Simulation summary

CoNi2Ge6 in I4/mmm / SevenNet-0 (machine-learned potential) / volume of the unit cell (Z = 2) 279.9 Å³
zinc-blende ZnSe in F-43m / Stillinger-Weber (force field) / unit cell volume 182.2 Å³ / number of atoms in the cell 8